N1 Ti2 Zn1 (Cmcm) by r2SCAN+DMFT at 600 K, paramagnetic => ratio of the DMFT effective mass to the band mass 1.17, electronic specific heat coefficient γ per formula unit from dynamical mean-field theory 5.5 mJ/(mol K²), instantaneous on-site magnetic moment m<sub>inst</sub> (DMFT) 1.618 Bohr magnetons, long-lived local magnetic moment (DMFT) 0.12 Bohr magnetons, PM-state E<sub>gap</sub> (DMFT) 0.0 eV
O6 Os2 Ru1 (Pbcn) by r2SCAN+DMFT at 600 K, paramagnetic => ratio of the DMFT effective mass to the band mass 1.09, electronic specific heat coefficient γ per formula unit from dynamical mean-field theory 8.2 mJ/(mol K²), maximum instantaneous local moment along a single axis (DMFT) 1.33 Bohr magnetons, largest persistent on-site moment along one axis in the paramagnetic DMFT solution 0.17 Bohr magnetons, PM-state E<sub>gap</sub> (DMFT) 0.0 eV